Computed values

| compound | space group | system | method | remark | result |
|---|---|---|---|---|---|
| Ru4CuGa5 | P4/mmm | - | DFT (r2SCAN) | - | Ru 4d orbital occupancy per atom 7.5; mean energy of the filled ruthenium 4d states measured from the Fermi level -2.12 eV; Cu 3d orbital occupancy per atom 9.7; mean energy of the filled copper 3d states measured from the Fermi level -3.77 eV; Ga 4s orbital occupancy per atom 1.0; mean energy of the filled gallium 4s states measured from the Fermi level -7.54 eV |
| Co₆MnMo | Pmm2 | - | DFT (r2SCAN) | - | magnitude of CQ(Mn) 11.7 MHz; highest zero-field quadrupole resonance frequency of the Mn nuclei 3.41 MHz |
| P42/nmc HgI2(001) on Fmmm Cs2P3(111) | - | - | r2SCAN+rVV10 with HSE06 band edges | - | valence band offset Ev(film) − Ev(substrate) -1.56 eV; conduction band offset Ec(film) − Ec(substrate) -1.18 eV |
| Al₃GaMg₂ | R3̄m | - | DFT (r2SCAN) | - | CIELAB lightness L* 93; redness (a*) -1; CIE b* -1; chroma C* 1 |
| Zr₂AsSe | R3m | - | DFT (r2SCAN) | - | crystallographic density Dx 6.83 g/cc; E_compound − E_competing phases 117 meV atom⁻¹; cohesive energy (E_coh) 5.52 eV atom⁻¹; density of states at the Fermi energy 0.69 per eV per atom |
| MgCu₂SiSeS₃ | Cm | S-site vacancy, site 2a at 0.89 0 0.73, in the growth that favours it most | r2SCAN with HSE06 band edges | further charges may be stable | charge-state +2 formation energy (EF at the VB maximum) 1.22 eV; charge-state +1 formation energy (EF at the VB maximum) 2.26 eV; charge-state 0 formation energy (EF at the VB maximum) 2.38 eV; charge-state -1 formation energy (EF at the VB maximum) 4.64 eV; charge-state -2 formation energy (EF at the VB maximum) 6.85 eV |
| KNaWCl6 | P-31c | - | r2SCAN+U+rVV10 | - | E_hull 38 meV atom⁻¹; crystallographic density Dx 2.99 g/cc |
| In₅PtZr | P4/mmm | Al dopant on an In site (11-fold site), 1 in 20 | DFT (r2SCAN) | - | electronic density of states near the Fermi level (within about 0.4 eV) 0.410 states/eV per atom |
| AgK₂As₃Se₆ | P2₁/c | As antisite on the Ag site, in the growth that favours it most | r2SCAN+rVV10 with HSE06 band edges | further charges may be stable | charge-state +2 formation energy (EF at the VB maximum) -0.21 eV; charge-state +1 formation energy (EF at the VB maximum) 0.48 eV; charge-state 0 formation energy (EF at the VB maximum) 1.11 eV |
| CrMg₂Y₃S₈ | R3̄m | - | r2SCAN shifted to the HSE06 gap | - | long-wavelength refractive index 2.32; electronic dielectric constant 5.38; refractive index at 589 nm 2.48; Δn (long-wavelength limit) 0.017; Δn(589 nm) 0.027; direct absorption edge (α = 1 μm⁻¹) 2.66 eV |
| CdRb₂Cl₃F | Immm | - | r2SCAN+rVV10 | - | electric field gradient Vzz at F 9.68 ×10²¹ V/m²; asymmetry parameter of the electric field gradient at F 0.07 |
| AlIn₃N₄ | Cm | Fe dopant on an In site, site 2a at 0 0 0 | r2SCAN with HSE06 band edges | - | zero-phonon line (ZPL) for electron capture at q = +1 0.76 eV |
| lithium magnesium germanate | Pmn2₁ | - | DFT (r2SCAN) | - | mean on-site interatomic force constant (IFC) for Li 83 N/m; mean on-site interatomic force constant (IFC) for Mg 211 N/m; mean on-site interatomic force constant (IFC) for Ge 602 N/m; mean on-site interatomic force constant (IFC) for O 248 N/m |
| CuZn(110) on top of BeAl₂O₄(100) (olivine structure) | - | - | r2SCAN+rVV10 with HSE06 band edges | - | electron barrier height 4.39 eV |
| SrNaB₅O₉ | P2₁/c | - | hybrid DFT (HSE06) | - | computed smallest direct band-gap energy Eg,dir 7.09 eV; computed band gap with SOC 7.08 eV |
| NaRbS | P4/nmm | +1% uniaxial strain along [001], other dimensions held | HSE06@PBE | - | computed band-gap energy 3.4 eV |
| half-Heusler CdLiSb | - | (211) surface plane | DFT (r2SCAN) | - | surface energy σ 0.5 J/m2 |
| LaAg2O4 | C2/c | - | DFT (r2SCAN) | - | Ag 4d orbital occupancy per atom 9.2; DOS-weighted average of E − E_VBM over occupied Ag 4d states -4.40 eV; La 5d orbital occupancy per atom 1.1; DOS-weighted average of E − E_VBM over occupied La 5d states -3.48 eV; La 4f orbital occupancy per atom 0.2; DOS-weighted average of E − E_VBM over occupied La 4f states -2.45 eV |
| Sc₈C₃N | R3̄m | - | DFT (r2SCAN) | - | (1/ρ)(dρ/dT) at room temperature 0.45 % per K; ρ(77 K) 2.0 μΩ cm; resistivity of a 8 nm nanowire along the most favorable of the three axes at room temperature 41 μΩ cm; current-weighted average electron MFP ⟨ℓ⟩ at room temperature 9.9 nm; Drude scattering time τ at room temperature 32 fs; electronic thermal conductivity LσT at room temperature (Wiedemann–Franz) 25 W m⁻¹ K⁻¹ |
| BaMg₆O₁₇P₄ | R3̄m | (101̄4) surface plane | DFT (r2SCAN) | perhaps lowered by a distortion | surface energy σ 0.8 J/m2 |
| Cs₆TeSO₈F₂ | F4̄3m | - | hybrid DFT (HSE06) | - | CBM effective mass 0.75 m_e |
| Au₇PdCu | P3̄1c | - | DFT (LDA) | doubtful: it includes the strain energy of another functional's geometry | energy relative to the ordered P312 structure 2.477 meV atom⁻¹ |
| CuCeOS | P4/nmm | - | DFT (r2SCAN) | - | E_hull 47 meV atom⁻¹; cohesive energy (E_coh) 5.63 eV atom⁻¹; crystallographic density Dx 6.36 g/cc |
| rock-salt calcium sulfide | Fm3̄m | N dopant on a S site, in the growth that favours it most | r2SCAN with HSE06 band edges | further charges may be stable | charge-state +2 formation energy (EF at the VB maximum) 0.45 eV; charge-state +1 formation energy (EF at the VB maximum) 1.13 eV; charge-state 0 formation energy (EF at the VB maximum) 1.64 eV; charge-state -1 formation energy (EF at the VB maximum) 3.04 eV |
| Co₄NiCuSe₈ | F4̄3m | - | DFT (r2SCAN) | - | Cu 3d orbital occupancy per atom 9.6; mean energy of the filled copper 3d states measured from the Fermi level -2.89 eV; Ni 3d orbital occupancy per atom 8.8; mean energy of the filled nickel 3d states measured from the Fermi level -1.67 eV; Co 3d orbital occupancy per atom 7.8; mean energy of the filled cobalt 3d states measured from the Fermi level -1.81 eV |
| PtPbS₃Se | C2/m | - | DFT-PBEsol | - | K0 35 GPa |
| Sn₄SiCGe₄ | P1 | +1% biaxial strain in the (001) plane, other dimensions held | DFT-PBEsol | - | energy difference ΔE with respect to the unstrained lattice 2.125 meV atom⁻¹; ⟨σ∥⟩ (tension positive) 1.581 GPa |
| Bi₆GaIn₈ | R3̄ | - | r2SCAN+rVV10 | - | Bi 6s orbital occupancy per atom 1.7; mean energy of the filled bismuth 6s states measured from the Fermi level -10.89 eV; Bi 6p orbital occupancy per atom 3.2; mean energy of the filled bismuth 6p states measured from the Fermi level -2.97 eV |
| CuSeO4 | Pnma | - | DFT (r2SCAN) | - | elastic shear modulus 29.7 GPa; Young's modulus of elasticity 76.8 GPa; Poisson ratio (ν) 0.29; crystallographic density Dx 4.61 g/cc; hydrostatic bulk modulus 57.7 GPa; AU 0.42 |
| Re2C | P63/mmc | - | DFT (r2SCAN) | - | real permittivity ε′ at 633 nm 14; optical dielectric constant (imaginary part, 633 nm) 15 |
| C₁₁H₁₃ClN₂O₂ | P2₁ | - | r2SCAN+rVV10 | - | N 2p orbital occupancy per atom 3.7; DOS-weighted average of E − E_VBM over occupied N 2p states -7.38 eV; Cl 3p orbital occupancy per atom 5.7; DOS-weighted average of E − E_VBM over occupied Cl 3p states -1.88 eV |
| Hf₃C₂O | C2/m | - | DFT (r2SCAN) | - | K0 231 GPa |